Ag2Br6Cd4I18Mg7 (P312), temperature: 300; self-consistent phonons (a learned potential corrected by r2SCAN+rVV10, on DFT's structure as the potential relaxed it when warm); lowest static frequency in the superlattice at 300 K by SCPH in a potential corrected to r2SCAN: 13 cm⁻¹; static frequency of the softest mode that doubles the cell at 300 K by SCPH in a potential corrected to r2SCAN: 13 cm⁻¹; static frequency of the lowest optical mode at Γ at 300 K by SCPH in a potential corrected to r2SCAN: 24 cm⁻¹; static frequency of the lowest optical mode at Γ, if it's polar, at 300 K by SCPH in a potential corrected to r2SCAN: 24 cm⁻¹; anharmonicity σ at 300 K by SCPH in a potential corrected to r2SCAN+rVV10: 0.35; vibrational free energy at 300 K by SCPH in a potential corrected to r2SCAN: -64.7 meV per atom
Sc2SnTe (R-3m), temperature: 300; self-consistent phonons (a learned potential corrected by r2SCAN+rVV10, on DFT's structure as the potential relaxed it when warm); lowest static frequency in the superlattice at 300 K by SCPH in a potential corrected to r2SCAN: 48 cm⁻¹; static frequency of the softest mode that doubles the cell at 300 K by SCPH in a potential corrected to r2SCAN: 65 cm⁻¹; static frequency of the lowest optical mode at Γ at 300 K by SCPH in a potential corrected to r2SCAN: 108 cm⁻¹; anharmonicity σ, with zero-point motion, at 300 K by SCPH in a potential corrected to r2SCAN: 0.20; volume at 300 K by SCPH in a potential corrected to r2SCAN: 25.73 Å³ per atom; vibrational free energy at 300 K by SCPH in a potential corrected to r2SCAN: -31.4 meV per atom